At the r2SCAN+rVV10 level, Gd4Se3S4 (C2/m, monoclinic) shows an electron effective mass of 0.78 electron masses.
According to r2SCAN, TaNiSi (Pnma, orthorhombic) has a computed band gap of 0.00 eV.
At the r2SCAN+rVV10 with HSE06 band edges level, Si_As in ZB InAs shows a transition level above valence band (0/-1) of 0.02 eV and a transition level below conduction band (0/-1) of 0.40 eV. In the lab, InAs (F-43m) shows a defect level above the valence band of 20 meV (for Si, acceptor, As site).
At the r2SCAN level, Ba2MgRuO6 (Fm-3m, cubic) shows a nearest neighbours (Ru–O) of 1.93 Å, a nearest neighbours (Mg–O) of 2.10 Å and a nearest neighbours (Ba–O) of 2.85 Å.
At the r2SCAN0 level, Ba5Ta4O15 (P-3m1, trigonal) shows a lattice constant a of 5.772 Å and a lattice constant c of 11.801 Å. In the lab, it shows a = 5.776, c = 11.82 Å (5H).
At the r2SCAN+rVV10 level, C17H15ClCuN2O2 (P-1, triclinic) shows a formation energy of -0.16 eV per atom.
According to r2SCAN, Pb2PtO6 (Pnnm, orthorhombic) has a volume of 13.9 Å³ per atom.
According to PBEsol, BaCo2Si2 (I4/mmm, tetragonal) has a lattice constant a of 3.877 Å, a lattice constant c of 11.93 Å, a density of 5.765 g/cm³ and a mean distance to the nearest neighbour of 2.447 Å.
At the r2SCAN level, Ni2Pt3Ag (P-3m1, trigonal) shows a permittivity at 633 nm (ε1) of -13 and a permittivity at 633 nm (ε2) of 18.
According to r2SCAN+rVV10, K2PtBr4 (P4/mmm, tetragonal) (300 K) has a frequency below which heat is carried in 100 nm grains (50%) of 30 cm-1 and a frequency below which heat is carried in 100 nm grains (90%) of 97 cm-1.
At the r2SCAN level, BaAu2GaAl (P4/nmm) shows an absorption of a small sphere in water (400 to 700 nm) of 25 μm²/μm³ and an absorption of a small sphere in water (700 to 1350 nm) of 4.0 μm²/μm³.
According to r2SCAN+U, Sr2GdWO6 (C2/m) has a Curie Weiss temperature of -5.7 K.